Simulation summary

Within DFT (PBE), NdAlO$_3$ (space group R$\bar{3}$c) (remark: 4f moments left out) is found to have a M$_{tot}$ per f.u. of 0.00 μ_B.
RbDyS$_2$ (space group R$\bar{3}$m) was studied in r²SCAN+rVV10 (remark: 4f moments left out), where its magnetic moment equals 0.00 μB/formula unit.
Ru$_2$O$_2$(SO$_4$) (space group P2/c) was studied in r²SCAN+rVV10, where its magnetic moment per formula unit equals 0.00 μB.
Within DFT (PBEsol), Ca3HfTiMnO9 (space group P3m1) (remark: another spin order may be lower) is found to have a magnetic moment of 3.0 μB/formula unit.
Within r²SCAN+U+rVV10, Rb2MoBr6 (space group Fm-3m) (remark: the magnetic order is undecided) is found to have a magnetic moment of 2.00 μB per formula unit.
Within LAK, Ti$_2$MoCo (space group P4/mmm) (remark: other calculations of this phase find no net moment) is found to have a magnetic moment per formula unit of 0.59 μB.
Within DFT (r2SCAN), CsZnInTe$_3$ (space group Pmn2$_1$) is found to have a net magnetic moment of 0.00 μB per formula unit.
Within HSEsol, CsLiMg$_2$Bi$_2$ (space group Pmm2) is found to have a total magnetic moment of 0.00 μB/formula unit.
Tb$_3$Mn$_2$Co$_7$ (space group R$\bar{3}$m) was studied in DFT (r2SCAN) (remark: 4f moments left out), where its magnetic moment equals 15.42 μB per formula unit.
Within DFT (r2SCAN), CuBeGe$_3$As$_5$ (space group P1) is found to have a total spin moment per formula unit of 0.00 μB.
Within DFT (r2SCAN), Al$_3$CrS$_6$ (space group R3) is found to have a net moment of 0.00 μB/formula unit.
Within DFT (PBE), CsI (space group Amm2) is found to have a total magnetic moment per formula unit of 0.00 μB.